Computed values

1. argon (Pm-3n, cubic): r2SCAN+D3(BJ) (remark: without LO-TO splitting) top optical phonon 106 cm-1
2. Sr6TiO8 (Fm-3m, cubic): HSE06 hybrid DFT calculated band gap 4.75 eV
3. Hf–Sr–O glass (29.6 at.% Hf, 5.6 at.% Sr and 64.8 at.% O): r2SCAN+rVV10 (remark: a learned potential made the glass) density 8.518 g/cm³, Young's modulus 126.145 GPa, mean coordination of the cations 6.439, mean bond length 2.197 Å, formation energy -3.693 eV/atom
4. Sr2NiCu (P6_3/mmc, hexagonal): r2SCAN+rVV10 bulk modulus 28 GPa
5. AlInAs2 (100) [zincblende (110)]/LaLuO3 (100), lattice match 3: r2SCAN+rVV10 with HSE06 band edges valence offset (film less substrate) 2.83 eV, conduction offset (film less substrate) -2.33 eV
6. Hf–Mg–O glass (22.5 at.% Hf, 16.3 at.% Mg and 61.2 at.% O): r2SCAN+rVV10 (remark: a learned potential made the glass; this method failed its lab check; its conductivities tend to be low) Allen-Feldman thermal conductivity (600 K) 1.00 W/(m K)
7. YZr2Fe9 (R-3m): r2SCAN meta-GGA bulk modulus 139 GPa
8. Heusler Co2MnSi, neutral Va_Co defect, Co-rich: r2SCAN meta-GGA unrelaxed formation energy 2.07 eV, change of net moment -3 μB